Simulation summary

| Compound | Symmetry | Method | Remark | Mixing energy relative to PtTe and PtSe in the P63/mmc structure [meV atom⁻¹] |
|---|---|---|---|---|
| rhombohedral Pt₃Te₂Se | R32, rhombohedral | HSE06 hybrid DFT | doubtful: it includes the strain energy of another functional's geometry | 0.885 |